Calculated properties

PtTiZrHfS₈ (P2/m) by r2SCAN+D3(BJ) → conventional cell volume 249.1 Å³, number of atoms in the cell 12, volume per atom 20.76 Å³
Ni2In3 (P-3m1) by BEEF-vdW → volume of the conventional unit cell (5 atoms) 93.32 Å³
Ca4Pt2Pd (R-3m) by r2SCAN+SOC → conventional cell volume (hexagonal axes, Z = 3) 499.3 Å³
In₄N₂PAs (Pmm2) by LDA → unit cell volume 160.3 Å³, number of formula units Z 1
C₈H₁₀O₄ (P1̄) by r2SCAN+rVV10 → volume of the unit cell 193.6 Å³, number of atoms in the cell 22
TlAl₃P₄ (thallium aluminum phosphide) (P3m1) by PET-OMat-S (machine-learned potential) → unit cell volume (8 atoms) 180.0 Å³, volume per atom 22.51 Å³
C₈H₁₂ (C2/c) by r2SCAN+D3(BJ) → unit cell volume (Z = 4) 643.9 Å³
Ag₂Zn₃ intermetallic (C2/m) by r2SCAN → conventional cell volume (Z = 2) 152.2 Å³, volume per atom 15.22 Å³
LiSr3RuO6 (R-3c) by r2SCAN → unit cell volume (hexagonal axes) 893.0 Å³, number of atoms in the cell 66
InGa₂Al₃N₆ (indium gallium aluminum nitride) (P31m) by r2SCAN → volume of the unit cell (12 atoms) 138.1 Å³
MgSc2Ir (P4/mmm) by PBEsol → unit cell volume 79.78 Å³, number of formula units Z 1
NbTaAu₂Ag₄S₈ (P4̄m2) by SevenNet-0+D3(BJ) (machine-learned potential) → volume of the conventional unit cell (16 atoms) 414.9 Å³